Computed values

Within DFT (r2SCAN), the (101) surface of YCoGe (Pnma) (ending in YGe over Y) is found to have a moment within spheres of topmost atoms (Co) of 1.30 μB.

The (210) surface of Hf5Te4 (I4/m) was studied in DFT (r2SCAN), where its work function equals 3.41 eV.

Within r2SCAN + SOC, electron transport in trigonal Hg4CdS5 (P3m1, no. 156) (remark: The undoped crystal's own electrons and holes change the coefficient by 10 μV/K or more up to 10¹⁸ per cm³ at 600 K and up to 10¹⁹ at 900 K, and the second set's often at heavier doping and lower temperature too. Those values hang on the gap, and on giving electrons and holes the same relaxation time. r2SCAN usually makes a gap too narrow) is found to have a Seebeck coefficient at 300 K (doping 1e+18 per cm³) of -104 μV/K and a Seebeck coefficient at 300 K (doping 1e+19 per cm³) of -40 μV/K.

fcc palladium was studied in HISS, where its density of states within about 0.4 eV of the Fermi level equals 1.336 states/eV per atom.

Within DFT (r2SCAN), tetragonal Mg2AlSi2 (P4/mbm, no. 127) is found to have a mean Bader basin volume (Mg) of 6.4 Å³, a mean Bader basin volume (Al) of 13.1 Å³ and a mean Bader basin volume (Si) of 31.6 Å³.

Within PBEsol+DMFT, tetragonal MnFeGe2 (P4/mmm, no. 123) ((100)-plane biaxial strain: -1.5%) is found to have a largest lasting moment of a d shell in the paramagnet of 0.679 μB, a largest instantaneous moment of a d shell of 2.017 μB and a mass enhancement of the quasiparticles of 1.633.

tetragonal SbSO (I4/mmm, no. 139) (-2% [110] uniaxial strain) was studied in HISS (remark: doubtful), where its computed band gap equals 0.69 eV.

Within DFT (r2SCAN), α-tin monoxide (remark: doubtful: the gap is so narrow that the bands may be crossed or inverted) is found to have a computed band gap of 0.08 eV. Experimentally, it has a band gap of 0.7 eV.

orthorhombic ScRuRhGa (Pmmm, no. 47) was studied in DFT (r2SCAN), where its plasma frequency equals 5.02 eV, its rms Fermi velocity equals 6.00 ×10⁵ m/s, its resistivity times mean free path equals 12.0 ×10⁻¹⁶ Ω m², its lowest plasma frequency equals 4.92 eV, its highest plasma frequency equals 5.13 eV and its resistivity times mean free path along best axis equals 11.2 ×10⁻¹⁶ Ω m².

ZnGa15 (P-6m2) was studied in DFT (r2SCAN), where its nearest neighbours (Zn–Ga) equals 2.65 Å and its nearest neighbours (Ga–Ga) equals 2.73 Å.

Within DFT (r2SCAN), cubic V7AlN2 (Fm-3m, no. 225) is found to have a shear modulus (Hill average) of 75.20 GPa, a Young's modulus (Hill average) of 203.6 GPa, an elastic constant C11 of 340.6 GPa, an elastic constant C12 of 177.3 GPa, an elastic constant C44 of 71.20 GPa and a Poisson's ratio (Hill average) of 0.354.

TaO(AsO4) (Pnma) was studied in r2SCAN+rVV10, where its energy of formation equals -2.23 eV/atom.

Within r2SCAN+D3(BJ), TiMo3Se5Te3 (Cm) (+1.5% biaxial strain in the (100) plane) is found to have a lattice constant a of 27.54 Å, a lattice constant b of 3.386 Å, a lattice constant c of 6.089 Å, a density of 6.662 g/cm³, a mean distance to the nearest neighbour of 2.589 Å and a shortest distance from Mo to its first shell of neighbours of 2.530 Å.

Within r2SCAN + SOC, p-type transport in tetragonal Ca2GeSiN4 (I-4, no. 82) is found to have a Seebeck coefficient at 300 K (doping 1e+18 per cm³) of 707 μV/K, a Seebeck coefficient at 300 K (doping 1e+19 per cm³) of 510 μV/K, a Seebeck coefficient at 300 K (doping 1e+20 per cm³) of 322 μV/K and a Seebeck coefficient at 300 K (doping 1e+21 per cm³) of 165 μV/K.

Within DFT (r2SCAN), orthorhombic Ca3Pd2Pt (Cmmm, no. 65) is found to have a bulk modulus of 67 GPa.

Within r2SCAN+rVV10, CsHgBr (Fmmm) is found to have an energy of formation of -1.22 eV/atom.